Calculated properties

PaCe6O12 in No. 148, (21-31)-oriented surface
functional: r2SCAN
surface energy γ: 0.90 J m-2

CaSb2F8 in C2/m, (20-1) surface, ending in F over F and 2 F
functional: r2SCAN+rVV10
surface energy γ: 0.31 J m-2

SiNBr in No. 14, (100)-oriented surface
functional: r2SCAN+rVV10
surface energy γ: 0.12 J m-2

Ta2TiO6 in No. 136, (100)-oriented surface, top layer 3 O, then TiTa2
functional: r2SCAN
surface energy γ: 1.05 J m-2

RhY3 in No. 62, (021)-oriented surface
functional: r2SCAN
surface energy γ: 1.09 J m-2

Nb3Bi in Pm-3n, (211) surface
functional: r2SCAN
surface energy γ: 1.82 J m-2

La2KRbS4 in No. 62, (100)-oriented surface
functional: r2SCAN+rVV10
surface energy γ: 0.59 J m-2

NbScP in No. 62, (001)-oriented surface, slab thickness = 12.3 Å
functional: PET-OMat-S (machine-learned potential)
surface energy γ: 1.67 J m-2